Calculated properties

Q: What does DFT-r2SCAN give for Ge2 Ir1 Ni1 (P21/m)?
A: The volume of the conventional unit cell (8 atoms) is 113.4 Å³ and the volume per atom is 14.18 Å³.

Task: estimate the DFT-PBE result for Ge1 O8 Zr3 (C222).
Answer: cell volume (24 atoms) 327.2 Å³ and volume per atom 13.63 Å³

Task: estimate the DFT-PBEsol result for Cs3K3TeS2Se3 (R3).
Answer: cell volume (hexagonal axes) 1381 Å³, number of formula units Z 3 and volume per atom 38.35 Å³

Q: What does DFT-PBEsol give for Ag1 Au1 Pt8 (P2/m)?
A: The unit-cell volume is 153.3 Å³ and the number of formula units Z is 1.

Task: estimate the DFT (LDA) result for Cu3 Na1 S1 Se1 (P3m1).
Answer: unit-cell volume 119.2 Å³ and number of formula units Z 1

Task: estimate the DFT-HSE06 result for Ba1 S4 Se2 Ta2 (Cm).
Answer: unit cell volume (Z = 2) 502.4 Å³ and volume per atom 27.91 Å³

Q: What does DFT-r2SCAN give for Hf2 P1 Sn1 (P63/mmc)?
A: The cell volume is 163.8 Å³ and the number of formula units Z is 2.

Q: What does DFT-r2SCAN give for Ag2 Rh1 (I4/mmm)?
A: The cell volume V is 96.28 Å³ and the number of atoms in the cell is 6.

Task: estimate the DFT (LDA) result for Mo1 Pt1 Rh1 W1 (Pmmm).
Answer: unit cell volume (Z = 1) 57.67 Å³ and volume per atom 14.42 Å³

Task: estimate the PET-OMat-S (machine-learned potential) result for Cs2 F12 Zn3 Zr1 (R-3m).
Answer: unit cell volume (hexagonal axes, 54 atoms) 967.2 Å³

Task: estimate the DFT-r2SCAN result for Dy2 S3 Sc1 (I4/mmm).
Answer: volume of the conventional unit cell (Z = 2) 239.0 Å³

Q: What does DFT-HSE06 give for Pd1 Pt1 Si1 (F-43m)?
A: The unit cell volume is 182.7 Å³ and the number of formula units Z is 4.

Q: What does HISS+SOC give for Au1 Nb6 Ni1 (Pm-3)?
A: The unit cell volume (Z = 1) is 134.7 Å³.

Q: What does MACE-MPA-0 (machine-learned potential) give for I6 K1 La1 Li2 (R3)?
A: The unit cell volume (hexagonal axes) is 1203 Å³ and the number of formula units Z is 3.

Task: estimate the DFT-r2SCAN result for La4Si7 (C2221).
Answer: conventional cell volume (Z = 4) 1020 Å³ and volume per atom 23.19 Å³

Q: What does LAK give for Hf3 Pt1 (Pm-3n)?
A: The unit cell volume is 160.7 Å³, the number of atoms in the cell is 8 and the volume per atom is 20.09 Å³.

Task: estimate the DFT-r2SCAN result for Hf2 Ru1 (P4/mmm).
Answer: cell volume V 111.5 Å³, number of atoms in the cell 6 and volume per atom 18.58 Å³

Task: estimate the DFT-PBE result for Al1 B4 Cr3 (Pmmm).
Answer: unit cell volume (8 atoms) 69.68 Å³

Task: estimate the r2SCAN+rVV10 result for Ba1 Pd2 Ra7 Te2 (P3m1).
Answer: unit cell volume 629.5 Å³ and number of atoms in the cell 12

Q: What does r2SCANh give for Cu1 Ge1 La3 S7 (P63)?
A: The unit-cell volume (Z = 2) is 549.1 Å³ and the volume per atom is 22.88 Å³.

Task: estimate the DFT-PBEsol result for half-Heusler LiZnP.
Answer: conventional cell volume 183.9 Å³ and number of formula units Z 4

Task: estimate the DFT-PBEsol result for Ru1 Sb1 Ta1 (F-43m).
Answer: conventional cell volume 229.5 Å³ and number of atoms in the cell 12

Q: What does DFT-r2SCAN give for Ti4Co7Ge3Si3 (R3m)?
A: The unit cell volume (hexagonal axes) is 636.7 Å³ and the number of atoms in the cell is 51.

Task: estimate the DFT-r2SCAN result for CoNi4Zn2Si8 (I4/m).
Answer: unit cell volume 392.4 Å³ and number of atoms in the cell 30

Task: estimate the DFT-r2SCAN result for Po6 Sr1 Te2 (P21).
Answer: conventional cell volume (Z = 6) 2080 Å³

Q: What does PET-MAD-S 1.6+D3(BJ) (machine-learned potential) give for InBiSc2Te6 (Pm)?
A: The unit-cell volume (Z = 1) is 311.0 Å³.

Q: What does DFT-PBEsol give for Ni1 Ta5 (P-1)?
A: The volume of the unit cell (Z = 1) is 99.27 Å³.

Task: estimate the optB88-vdW result for C1 Sn1 (R3m).
Answer: cell volume V (hexagonal axes) 221.2 Å³ and number of atoms in the cell 12

Q: What does PET-OMAD-S (machine-learned potential) give for Ga1 In1 O3 (R3c)?
A: The conventional cell volume (hexagonal axes, 30 atoms) is 331.7 Å³.

Task: estimate the DFT-r2SCAN result for KCs2BP2 (I4/mmm).
Answer: conventional cell volume 472.7 Å³ and number of formula units Z 2

Q: What does DFT-PBEsol give for Pb3 Pd8 Si1 (P-6m2)?
A: The conventional cell volume (Z = 1) is 201.6 Å³.

Task: estimate the SevenNet-l3i5 (machine-learned potential) result for F6 Rb2 Rh1 (P-3m1).
Answer: volume of the conventional unit cell 158.0 Å³ and number of formula units Z 1